EuGaGe [P63/mmc]; r²SCAN; reflectance dip wavelength 430 nm; reflectance at the dip minimum 42 %
ScZr2N2 [No. 71]; r²SCAN; reflectance dip wavelength 600 nm; reflectance at the dip minimum 38 %
MgNi2Sn [No. 194]; r²SCAN; reflectance dip wavelength 650 nm; reflectance at the dip minimum 35 %
ordered Sr0.5Ca0.5Au [No. 123]; r²SCAN; reflectance dip wavelength 520 nm; reflectance at the dip minimum 27 %
BaSr2In3 [No. 123]; r²SCAN; reflectance dip wavelength 610 nm; reflectance at the dip minimum 58 %
YSc2Al [No. 123]; r²SCAN; reflectance dip wavelength 410 nm; reflectance at the dip minimum 40 %
ordered CaIn0.2Ga0.8 [No. 123]; r²SCAN; reflectance dip wavelength 480 nm; reflectance at the dip minimum 45 %
LaScAl2 [No. 123]; r²SCAN; reflectance dip wavelength 530 nm; reflectance at the dip minimum 56 %
NbTe3 [No. 11]; r2SCAN+rVV10; reflectance dip wavelength 700 nm; reflectance at the dip minimum 39 %
YPt2In2 [P4/nmm]; r²SCAN; reflectance dip wavelength 420 nm; reflectance at the dip minimum 39 %
CaScPt2Ga [I-4m2]; r²SCAN; reflectance dip wavelength 440 nm; reflectance at the dip minimum 34 %
V5Fe4Ru [No. 123]; r²SCAN; reflectance dip wavelength 540 nm; reflectance at the dip minimum 50 %
DyPt2Si2 [No. 129]; r²SCAN; reflectance dip wavelength 460 nm; reflectance at the dip minimum 35 %
Mg3PtAl3Sn2 [No. 189]; r²SCAN; reflectance dip wavelength 490 nm; reflectance at the dip minimum 59 %
LaRhBr [No. 166]; r2SCAN+rVV10; reflectance dip wavelength 490 nm; reflectance at the dip minimum 44 %
Ba2RhP [No. 38]; r2SCAN+rVV10; reflectance dip wavelength 570 nm; reflectance at the dip minimum 40 %